Crystal; Space group; Method; net magnetic moment μ [μB per atom]
monoclinic gallium(II) oxide; P21/m; hybrid DFT (HSE06); 0.00
Ra2CrTaO6; Fm-3m; hybrid DFT (HSE06); 0.00
4H-SnSe2; P63mc; r²SCAN+rVV10; 0.00
tetragonal SrCu2Sb2; P4/nmm; DFT (r2SCAN); 0.00
tetragonal HgGa2GeP4; I-4; DFT (r2SCAN); 0.00
BaSrAl2O5; P4/mmm; DFT (r2SCAN); 0.00
trigonal ZrSnCl2; P-3m1; r²SCAN+rVV10; 0.00
rhombohedral Ta2HSe4; R3m; DFT (PBE); 0.00
hexagonal HgNb3S6; P-6m2; DFT (r2SCAN); 0.00
tetragonal ZnInTe2Br; I-42d; r²SCAN+rVV10; 0.00
monoclinic K3H5P4O14; C2/c; DFT (r2SCAN); 0.00
tetragonal PdAu; I41/amd; DFT (r2SCAN); 0.00